With spin-polarised G₀W₀@r2SCAN (with PBE+U's spin-orbit coupling added), we obtain for MnV2O4 (space group I41/a) (start: r²SCAN) a spin–orbit-corrected G₀W₀(r²SCAN) bandgap of 1.10 eV, a conduction band edge spin splitting (r2SCAN+G0W0 with SOC) of 0.31 eV and an E(lowest empty d) − E_CBM (G₀W₀/r²SCAN + SOC) of 0.00 eV.

With spin-polarised G₀W₀@r2SCAN (with PBE+U's spin-orbit coupling added), we obtain for CrMnLi2O4 (space group #12) (start: r²SCAN) a spin–orbit-corrected G₀W₀(r²SCAN) bandgap of 2.37 eV, a conduction band edge spin splitting (r2SCAN+G0W0 with SOC) of 0.00 eV and an E(lowest empty d) − E_CBM (G₀W₀/r²SCAN + SOC) of 0.00 eV.

With spin-polarised G₀W₀@r2SCAN (with PBEsol+U's spin-orbit coupling added), we obtain for CoMnO3 (space group R-3) (start: r²SCAN) a spin–orbit-corrected G₀W₀(r²SCAN) bandgap of 1.18 eV, a conduction band edge spin splitting (r2SCAN+G0W0 with SOC) of 0.34 eV and an E(lowest empty d) − E_CBM (G₀W₀/r²SCAN + SOC) of 0.00 eV.

With spin-polarised G₀W₀@r2SCAN (with PBEsol+U's spin-orbit coupling added), we obtain for tusionite (MnSnB2O6) (start: r²SCAN) a spin–orbit-corrected G₀W₀(r²SCAN) bandgap of 4.82 eV, a conduction band edge spin splitting (r2SCAN+G0W0 with SOC) of 0.00 eV and an E(lowest empty d) − E_CBM (G₀W₀/r²SCAN + SOC) of 1.76 eV.

With spin-polarised G₀W₀@r2SCAN (with PBEsol+U's spin-orbit coupling added), we obtain for copper sesquioxide (space group #167) (start: r²SCAN) a spin–orbit-corrected G₀W₀(r²SCAN) bandgap of 1.02 eV, a conduction band edge spin splitting (r2SCAN+G0W0 with SOC) of 0.00 eV and an E(lowest empty d) − E_CBM (G₀W₀/r²SCAN + SOC) of 0.00 eV.

With spin-polarised G₀W₀@r2SCAN (with PBE+U's spin-orbit coupling added), we obtain for cubic perovskite potassium vanadium trifluoride (start: r²SCAN) a spin–orbit-corrected G₀W₀(r²SCAN) bandgap of 4.82 eV, a conduction band edge spin splitting (r2SCAN+G0W0 with SOC) of 0.00 eV and an E(lowest empty d) − E_CBM (G₀W₀/r²SCAN + SOC) of 2.03 eV.

Calculations on rhombohedral ferric fluoride (space group #167) (start: r²SCAN) with spin-polarised G₀W₀@r2SCAN (with PBE+U's spin-orbit coupling added) yield a spin–orbit-corrected G₀W₀(r²SCAN) bandgap of 5.53 eV, a conduction band edge spin splitting (r2SCAN+G0W0 with SOC) of 0.00 eV and an E(lowest empty d) − E_CBM (G₀W₀/r²SCAN + SOC) of 0.00 eV.